Compound & Symmetry & Case & Theory & Remark & Result \\
\hline
Li$_{2}$InBiCl$_{6}$ & R$\bar{3}$ & - & LDA & doubtful: it includes the strain energy of another functional's geometry & E$_{form}$ -1.42 eV atom⁻¹ \\
rubidium hexafluorozirconate & P$\bar{3}$m1 & - & HSE06 & - & calculated E$_{g}$ (direct) 9.14 eV; calculated E$_{g}$ (with SOC) 9.13 eV \\
Na$_{2}$Ni$_{2}$NpS$_{4}$ & C2/m & - & r²SCAN & - & electron effective mass m$_{e}$* along the b direction 1.8 m_e; effective mass of electrons at an angle of 5° to the normal of the (100) plane 5.1 m_e; effective mass m$_{n}$* for electrons 5° away from the c axis 9.5 m_e \\
Zn$_{3}$BeTe$_{4}$ & P$\bar{4}$3m & - & PBEsol, with the gap widened to HSE06's & - & ion-clamped dielectric constant (E$_{g}$ increased to the HSE06 value) 7.2; static dielectric constant ε$_{0}$ with a scissor correction to the HSE06 gap 9.6 \\
Nb2VS6 & C2/m & - & r2SCAN+rVV10 & - & electronic density of states at the Fermi level N(E$_{F}$) 0.37 per eV per atom \\
BiSF & P63mc & on the lattice of BiSeF & rev-vdW-DF2 & - & incompressibility 17 GPa \\
Ga$_{4}$Sb$_{3}$As & P$\bar{4}$3m & holes & HSE06 + SOC & - & max. power factor/τ (Seebeck magnitude ≥ 100 μV/K, T = 600 K) 14 ×10¹⁰ W/(m K² s); max. power factor/τ (Seebeck magnitude ≥ 100 μV/K, T = 900 K) 29 ×10¹⁰ W/(m K² s) \\
MnGa2TeS3 & P1 & - & r²SCAN & - & incompressibility 41 GPa \\